Computed values

tetragonal CsTe4Y [I4/mcm] by r2SCAN+rVV10 -> conventional cell volume (Z = 4) 887.8 Å³
hexagonal Cl3Zr [P63/mcm] by PBE+D3(BJ) -> volume of the unit cell 206.0 Å³, number of atoms in the cell 8
orthorhombic Ag7In5 [Imm2] by PET-OMat-S (machine-learned potential) -> unit cell volume 490.5 Å³, number of atoms in the cell 24, volume per atom 20.44 Å³
Sn2GeSi [P3m1] by PET-MAD-S 1.6 (machine-learned potential) -> volume of the conventional unit cell 225.3 Å³, number of formula units Z 2
InBPAs [Pmm2] by LAK -> cell volume (Z = 1) 78.89 Å³
tetragonal AsLa2O2 [I4/mmm] by SevenNet-l3i5 (machine-learned potential) -> volume of the unit cell 210.7 Å³, number of formula units Z 2
orthorhombic CsS3V [C2221] by LDA -> cell volume (Z = 4) 458.4 Å³
Cd2TiSe2S2 [Fmm2] by PBEsol -> unit-cell volume (Z = 4) 735.7 Å³
cubic Al2BRh6 [Fm-3m] by PBEsol -> unit-cell volume 470.0 Å³, number of formula units Z 4
Pt2CuAl4 [R-3m] by r2SCAN -> conventional cell volume (hexagonal axes, 21 atoms) 317.2 Å³
Li6MnCl8 [Fm-3m] by PBE -> unit cell volume 1116 Å³, number of atoms in the cell 60
trigonal F6NaRbRh [P312] by HSE06 -> cell volume (Z = 1) 167.5 Å³
CdP2 [I4122] by r2SCAN -> unit cell volume (12 atoms) 269.1 Å³
zinc-blende CGe [F-43m] by r2SCAN -> unit cell volume (8 atoms) 95.31 Å³
AlOCl [Pmmn] by PBEsol -> cell volume V (6 atoms) 95.58 Å³
orthorhombic As2SbSn3 [Immm] by PET-OMAD-S (machine-learned potential) -> unit cell volume 299.0 Å³, number of atoms in the cell 12, volume per atom 24.91 Å³
cubic Li2PtSb [F-43m] by PBE -> cell volume (Z = 4) 257.3 Å³, volume per atom 16.08 Å³
half-Heusler PtSnTi [F-43m] by PBEsol -> unit cell volume (Z = 4) 233.1 Å³
Mg2Cd3S3Se2 [R3m] by r2SCAN -> volume of the conventional unit cell (hexagonal axes, 30 atoms) 769.7 Å³
tetragonal Br2Cu3O4Tl4 [P4/mmm] by r2SCAN+rVV10 -> unit-cell volume 270.3 Å³, number of formula units Z 1
tetragonal BeTe2Zn [P-4m2] by PBEsol -> unit cell volume (4 atoms) 99.74 Å³
monoclinic Li2S3Zr [C2/m] by PBE -> unit-cell volume (Z = 4) 437.3 Å³
SnGe [R-3m] by PBE -> volume of the unit cell (hexagonal axes) 364.5 Å³, number of atoms in the cell 12, volume per atom 30.38 Å³
tetragonal AuInSe [P4/mmm] by PBE -> unit cell volume (3 atoms) 86.76 Å³